Calculated properties

Compound; Symmetry; Theory; Result
SrO2; Pa-3, No. 205; r2SCAN; unit cell volume (Z = 4) 190.6 Å³
NaSrAlH6; F-43m, No. 216; rSCAN; conventional cell volume (Z = 4) 399.5 Å³
Ba4Hf3PbO12; P4/mmm, No. 123; LDA; "cell volume 286.1 Å³; number of atoms in the cell 20; volume per atom 14.31 Å³"
ScCu2Ga4; R-3m; HSE12s; "conventional cell volume (hexagonal axes) 339.9 Å³; number of atoms in the cell 21"
Sc2Te; P-3m1; rev-vdW-DF2; cell volume (Z = 3) 231.0 Å³
RbP3; I4/mcm, No. 140; r2SCAN+D3(BJ); unit-cell volume (16 atoms) 517.8 Å³
Ga6NP4As; P3m1, No. 156; MACE-MPA-0 (machine-learned potential); "cell volume V 238.4 Å³; number of atoms in the cell 12"
Tm3Lu; P63/mmc; r2SCAN; unit cell volume (Z = 2) 242.8 Å³
wurtzite CdSe; -; rev-vdW-DF2; unit-cell volume (Z = 2) 116.1 Å³
ScTi3N4; Pm-3m, No. 221; HSE06; "unit-cell volume 77.85 Å³; number of atoms in the cell 8"
Nb9O21(PO4); I-4; r2SCAN; "unit cell volume 938.7 Å³; number of atoms in the cell 70"
Pd12Au6Sn; R-3, No. 148; r2SCAN; "cell volume V (hexagonal axes, Z = 3) 907.4 Å³; volume per atom 15.92 Å³"
Al2Zr2Se3S3; Pm, No. 6; HSE06; "volume of the conventional unit cell 212.6 Å³; number of formula units Z 1; volume per atom 21.26 Å³"
Ca9As3N2; P-3m1; r2SCAN; "volume of the conventional unit cell 324.4 Å³; number of atoms in the cell 14"
Si4Se3; R-3, No. 148; r2SCAN+rVV10; "volume of the unit cell (hexagonal axes) 1013 Å³; number of formula units Z 6; volume per atom 24.13 Å³"
Sr2Mg3Pd4; Cmce, No. 64; r2SCAN; "cell volume V (Z = 4) 758.5 Å³; volume per atom 21.07 Å³"
KSc20Se30; P2/m, No. 10; r2SCAN; unit cell volume (51 atoms) 1355 Å³
MgYAu2; P6_3/mmc, No. 194; PET-MAD-S 1.6 (machine-learned potential); cell volume (8 atoms) 170.2 Å³
GdIrO3; R-3; r2SCAN; volume of the conventional unit cell (hexagonal axes, Z = 6) 388.2 Å³
Pt5Ga3; Cmmm, No. 65; r2SCAN; "cell volume 238.1 Å³; number of atoms in the cell 16"
PrCo9Si2; I41/amd; r2SCAN; volume of the unit cell (Z = 4) 602.9 Å³
MgSbSe3; R-3; PBE+D3; "unit cell volume (hexagonal axes) 812.9 Å³; number of formula units Z 6"
double perovskite Cs2NaScBr6; Fm-3m; PBEsol; cell volume (Z = 4) 1325 Å³
Y9HgTaWMo4O32; P2, No. 3; PBEsol; "unit cell volume 596.2 Å³; number of formula units Z 1"